DFT results

Q: What does r2SCAN with HSE06 band edges give for hexagonal RbZnBe3F9 [P-6c2] (remark: only lower bounds)?
A: The depth of the n-type pinning level below EC is 2.01 eV.

Task: estimate the r2SCAN with HSE06 band edges result for Cd4Al6MoO16 [I-43m] (remark: only lower bounds).
Answer: depth of the n-type pinning level below EC -0.07 eV

Q: What does r2SCAN+rVV10 with HSE06 band edges give for orthorhombic Hg3CdS4 [Pmn2_1]?
A: The depth of the n-type pinning level below EC is -0.74 eV.